Formula & Space group & Theory & Result \\
\hline
Pt12AgSn3 & P4/mmm & DFT (r2SCAN) & unscreened plasma energy of free electrons 3.19 eV; least unscreened plasma energy over polarisations 2.00 eV; lowest plasmon 22.90 eV; plasmonic quality −ε1/ε2 at 633 nm 0.16; sunlight absorbed by an opaque piece 38 %; daylight through a 10 nm film 15 % \\
Ta3Al3C & Fd-3m & DFT (r2SCAN) & unscreened plasma energy of free electrons 2.90 eV; lowest plasmon 19.89 eV; sunlight absorbed by an opaque piece 45 %; daylight through a 10 nm film 22 %; mean interband ε2 from 800 to 2500 nm 36 \\